First-principles data

When Fe11Si5 [Pm-3m] is calculated with OFR2, the maximum magnetic moment on an individual atom is 2.60 μ_B, the saturation magnetization is 0.86 T, the abs(P(E_F)) is 74 % and the FM stabilisation energy against the most favourable competing order is 28 meV per magnetic atom.